DFT results

crystal, symmetry, system, theory, remark, formation energy for E_F in the middle of the band gap [eV]
tetragonal ordered CdTe0.2S0.8, "I-4m2, #119", "fluorine substituting for sulfur, Wyckoff 4f, x = 0, y = 0.5, z = 0.05, most favourable chemical potentials for this defect", r²SCAN+rVV10 with HSE06 band edges, further charges may be stable, 0.86
Y4Zr3O12, P-1, "interstitial O, in the growth that favours it most", r²SCAN with HSE06 band edges, -, -0.05
MgCd2ZnTe4, I-4, "F on Te's site, in the growth that favours it most", r²SCAN+rVV10 with HSE06 band edges, -, 2.25
tetragonal ordered MgTe0.5Se0.5, "I-42d, #122", "aluminum substituting for magnesium, growth conditions giving the lowest defect formation energy", r²SCAN+rVV10 with HSE06 band edges, further charges may be stable, 0.03
monoclinic AgZnGaTe3, "Cm, #8", "lithium substituting for zinc, growth conditions giving the lowest defect formation energy", r²SCAN+rVV10 with HSE06 band edges, -, -0.08
CsAgO, I4/mmm, "F on O's site, in the growth that favours it most", r²SCAN+rVV10 with HSE06 band edges, -, 2.21
tetragonal BiCuOSe (bismuth copper oxyselenide), "P4/nmm, #129", "bismuth antisite on the copper site, growth conditions giving the lowest defect formation energy", r²SCAN with HSE06 band edges, further charges may be stable, 2.20
pyrite-type MgTe2, Pa-3, "Br on Te's site, in the growth that favours it most", r²SCAN+rVV10 with HSE06 band edges, -, 1.16
Nb2Pd3Se8, Pbam, "Cr on Nb's site, in the growth that favours it most", r²SCAN with HSE06 band edges, -, 0.86
orthorhombic CaY2S4, "Pnma, #62", "calcium monovacancy, growth conditions giving the lowest defect formation energy", r²SCAN with HSE06 band edges, further charges may be stable, 1.18
orthorhombic SrCuScS3, "Cmcm, #63", "strontium antisite on the copper site, growth conditions giving the lowest defect formation energy", r²SCAN with HSE06 band edges, -, 4.30
hexagonal La3CuGeSe7, "P63, #173", "zirconium substituting for lanthanum, growth conditions giving the lowest defect formation energy", r²SCAN+rVV10 with HSE06 band edges, -, 1.05
Zn4SeS3, P-43m, "F on S's site, in the growth that favours it most", r²SCAN with HSE06 band edges, -, 0.89
orthorhombic Ag2GeO3 (silver metagermanate), "P212121, #19", "gallium substituting for germanium, assuming phase equilibrium with the bulk decomposition products", r²SCAN with HSE06 band edges, further charges may be stable, 0.88
monoclinic In2Te2Se, "Cc, #9", "nitrogen substituting for tellurium, 4a site (0.15, 0.28, 0.9), most favorable growth conditions for the defect", r²SCAN+rVV10 with HSE06 band edges, further charges may be stable, 2.75
rhombohedral Ca2Pt3O8, "R-3m, #166", "native calcium interstitial, assuming phase equilibrium with the bulk decomposition products", r²SCAN with HSE06 band edges, further charges may be stable, 4.19